Computed values

[r2SCAN with HSE06 band edges] MgSiAsP (space group Cc), As-site vacancy: (0/-1) charge transition level above the VBM = 1.21 eV, (0/-1) charge transition level below the CBM = 0.66 eV
[HISS] Zn₂Cd₂Se₂TeS (space group P1): calculated minimum direct band gap = 2.251 eV, directionally averaged hole effective mass (harmonic mean) = 0.309 mₑ